compound  space group  system  measured  method  calculated energy band gap [eV]
RbNpGeO₅  C2/c  -  -  DFT-HSE06  3.25
Ti₅Ag  Cmmm  -  -  DFT-r2SCAN  0.00
Rb₂TcBr₂Cl₄  I4/mmm  -  -  DFT-HSE06  3.09
In₂AlP₃  Cmc2₁  (110)-oriented surface, film thickness 11.9 Å  -  HSE12s  2.33
Ra₂TeF₂  I4/mmm  -  -  DFT-HSE06  3.39
Rb2NaNpS4  P2/m  -  -  DFT-HSE06  1.60
U2BiN2  I4/mmm  -  -  DFT-HSE06  0.00
Pb3SrTa2O9  P63/m  -  -  TASK  3.86
MnF3·3H2O  P21/c  -  -  r²SCAN+U+rVV10  1.78
MgZr₃Pt₂PdAl₂  Amm2  (110)-oriented surface, film thickness 3.5 Å  -  DFT-HSE06  0.18
NaZnP  P6̄m2  -  -  r²SCAN0+SOC  1.95
MnInZrS₃  Cmcm  -  -  DFT-r2SCAN  0.00
Ta3Pd2PtIn3  P-62m  -  -  DFT-r2SCAN  0.00
Sc4CuAuZnAl  R-3m  2 + 2 superlattice  -  DFT-HSE06  0.00
h-boron nitride  -  -  band gap 6.0 eV (hexagonal)  DFT-HSE06  5.52
corundum-type diindium trioxide  R3̄c  +6.75% [11̄00]/[112̄0] shear strain  unstrained In2O3 (corundum (α), R-3c): optical gap 3.7 eV  DFT-HSE06  2.67
SbSe₃  I4/mmm  -  -  r²SCAN+rVV10  0.00
CoAuZn₂  P4/mmm  -  -  DFT-r2SCAN  0.00
CaGa₂Sb  P4/mmm  -  -  optPBE-vdW  0.00
RbCaCrCl₆  P3̄1c  -  -  DFT-HSE06  4.33
Rb₂Al₂AsP  P2/m  1/1 SL  -  DFT-HSE06  1.10
NaPoSeS  P2/c  2/2 SL  -  DFT-PBEsol  0.00
BeCd₃Se₄  P4̄3m  -  -  DFT-PBEsol  1.11
LiInGeS₄  I4̄  -  -  DFT-HSE06  3.75
ZrPdAl  P6̄2c  -  -  DFT-r2SCAN  0.00
Sn₂HfS₄Se₂  C2/m  -  -  r²SCANh  1.18
Sc₀.₁Y₀.₉VO₄  I4₁/a  disordered solid solution  -  DFT-HSE06  4.30
Cr₄SeS₅  Iba2  -  -  DFT-HSE06  1.13
Li2Cu3SbO8  R-3  -  -  DFT-HSE06  2.05
rock-salt SrS  Fm-3m  -  band gap 4.3 eV (rock salt, indirect)  DFT-HSE06  3.44
C₁₆H₁₉NO₃  P1̄  -  -  r²SCAN+rVV10  3.78
Li₂Y₂Ge₂Mo₉O₂₄  P3m1  -  -  DFT-HSE06  0.00